DFT results

[optB88-vdW] tungsten sulfoselenide (WSeS) (No. 164): calculated band gap of the free-standing monolayer = 1.67 eV